Calculated properties

AgBe2AlTe4 [I-4]
functional: HSE06
Nv*K* for holes (HSE06): 0.8
HSE06 hole effective mass along the lightest direction: 0.47 m0
maximum effective mass of holes over all directions with the HSE06 hybrid functional: 0.54 m0
minimum same-k energy spacing between the topmost valence band and the next near the valence band maximum in HSE06: 0.06 eV
assured hole complexity factor calculated with the HSE06 hybrid functional: 0.8
assured hole DOS mass mdh calculated with the HSE06 hybrid functional: 0.44 m0

MgCo2MnO6 [R3]
functional: r²SCAN+U
maximum on-site magnetic moment: 2.71 Bohr magnetons
magnetization: 0.39 T
ferromagnetic stabilization energy relative to the lowest competing magnetic order: 4 meV per magnetic atom

Ca2Te3O8 [C2/c]
functional: r2SCAN
effective mass of holes in a direction inclined at 2° to [10−1]: 3.6 m0
hole effective mass along [010]: 3.9 m0
effective mass of holes in a direction inclined at 7° to [101]: 22 m0

Tl4Ru2OCl10 [I4/mmm]
functional: r²SCAN+rVV10
EFG tensor eigenvalue Vzz for Ru: 9.32 ×10²¹ V/m²
η of the EFG at Ru: 0.00
magnitude of the Ru quadrupole coupling constant: 104 MHz
highest Ru NQR frequency: 31.1 MHz
EFG tensor eigenvalue Vzz for O: 2.62 ×10²¹ V/m²
η of the EFG at O: 0.02

zinc-blende aluminum antimonide
functional: r²SCAN+rVV10
direction-averaged coefficient of linear thermal expansion (CLTE) at room temperature: 4.3 ×10⁻⁶ K⁻¹
average linear CTE (300–1000 K): 4.9 ×10⁻⁶ K⁻¹
full-QHA average linear expansion coefficient α at room temperature: 4.4 ×10⁻⁶ K⁻¹
average Gruneisen parameter at room temperature: 0.57
isochoric temperature derivative of pressure at room temperature: 0.73 MPa/K
zero-point lattice expansion ΔV/V: 0.38 % of volume
lab value: linear thermal expansion coefficient 3.7 10⁻⁶/K (zincblende, 300 K), Grüneisen parameter 0.6 (high-temperature value, thermal expansion)

Ba2NF(10-14)/Si(110), coincidence cell 2
functional: r²SCAN+rVV10
interface separation energy: 1.44 J m-2
minimum atom–atom distance between film and substrate: 1.70 angstrom
interface dipole: -2.88 eV

BaMoFeP2 [I-4m2]
functional: r2SCAN
minimum Fe–P interatomic distance: 2.38 angstrom
minimum Mo–P interatomic distance: 2.38 angstrom
minimum Ba–P interatomic distance: 3.37 angstrom

Mg3Al2Sb2 [R-3m]
functional: r²SCAN+rVV10
net magnetic moment μ: 0.0 Bohr magnetons per atom

YScS2 [P4/mmm]
functional: PBEsol
bulk elastic modulus: 105 GPa

α-zinc phosphate, (001)-oriented surface, terminated by ZnO over O
functional: r2SCAN
position of filled surface states above the valence band edge: 0.47 eV
tensile surface stress τ averaged over in-plane directions: -1.0 N/m

CdIn4P4Se [R3m], Cd(In), site 3a: 0 0 0.59
functional: HSE06
charge-state transition level (0/-) referenced to the VBM: 0.06 eV
charge-state transition level (0/-) under the CBM: 1.19 eV

LiSr4Mo3O12 [Im-3m]
functional: r²SCAN+U
η of the EFG at Mo: 0.00
magnitude of the Mo quadrupole coupling constant: 4.87 MHz
highest Mo NQR frequency: 1.46 MHz